Computed values

We ran r²SCAN+rVV10 with HSE06 band edges on the ZrSe2/phosphorene vdW heterojunction (remark: this method failed a lab check: barrier for holes) and found that its valence band offset ΔEv (positive if lower in the top layer) is 0.525 eV.

When CeLaH2Br4 (space group P-6m2) is calculated with r²SCAN+rVV10, the enthalpy of formation is -1.79 eV per atom.

When RuIn2 (space group P4/mmm) is calculated with RPA@r²SCAN, the enthalpy of formation is -0.12 eV per atom.

We ran r²SCAN+U+rVV10 on VBiKCl6 (space group P-31c) and found that its hole eff. mass (ab plane) is 16 m_e and its c-axis hole effective mass is 18 m_e.

We ran DFT (r2SCAN) on Ta2InSe4 (space group R-3m) and found that its enthalpy of formation is -0.82 eV per atom.

When WVO4 (space group P-1) is calculated with r²SCAN+U, the calculated smallest valence-to-conduction band separation at the same k-point is 1.15 eV and the calculated energy gap including spin-orbit interaction is 1.03 eV.

We ran DFT (r2SCAN) on ZnMgSr (space group P21/c) and found that its ⟨q_Bader⟩(Sr) is 1.25 e, its ⟨q_Bader⟩(Mg) is 0.65 e and its ⟨q_Bader⟩(Zn) is -1.90 e.

When Ga4RuSc5 (space group P4/mmm) is calculated with DFT (r2SCAN), the bare intraband plasma frequency ħω_p is 3.31 eV, the unscreened plasma energy (minimum over polarisation directions) is 3.00 eV, the lowest plasmon frequency is 14.11 eV, the solar absorptance of an opaque sample is 44 %, the visible light transmittance of a 10 nm film is 18 % and the width of the energy range where the principal components of Re ε differ in sign is 0.00 eV.

We ran DFT (r2SCAN) on Al2NiEr (space group Cmcm) and found that its 400–700 nm absorption cross section per volume of a sphere in water in the small-particle limit is 17 μm²/μm³ and its 700–1350 nm absorption cross section per volume of a sphere in water in the small-particle limit is 4.7 μm²/μm³.

When Yb3O4Br (space group Cmcm) is calculated with r²SCAN shifted to the HSE06 gap, the RI (long-wavelength limit) is 1.86, the ε∞ is 3.46, the n at 589 nm is 1.89, the birefringence in the long-wavelength limit is 0.047, the optical anisotropy Δn (589 nm) is 0.055 and the constringence is 43.

We ran r²SCAN+rVV10 on La2PSe (space group R-3m) and found that its bulk modulus B is 77 GPa.

We ran hybrid DFT (HSE06) on Ta3VRh2 (space group Fmm2) and found that its enthalpy of formation is -0.33 eV per atom.

When Ga2In3AlTe6 (space group Cm) is calculated with AM05 (remark: doubtful: it includes the strain energy of another functional's geometry), the enthalpy of formation is -0.23 eV per atom.

When AgKTeCl6 (space group P312) is calculated with r²SCAN+rVV10, the occupation n_3p per K atom is 6.0, the occupied K 3p band centre relative to the VBM is -12.28 eV, the occupation n_4d per Ag atom is 9.9, the occupied Ag 4d band centre relative to the VBM is -1.43 eV, the occupation n_5s per Te atom is 2.0 and the occupied Te 5s band centre relative to the VBM is -10.87 eV.

We ran HLE16 on CuCdGaS3 (space group Cm) and found that its relative permittivity εr (electronic contribution, averaged over directions) is 5.226 and its orientationally averaged refractive index in the long-wavelength limit is 2.286.

When N on O's site in Ba2InSbO6 (space group Fm-3m) (in the growth that favours it most) is calculated with r²SCAN with HSE06 band edges, the formation energy (EF = Eg/2) is 3.08 eV.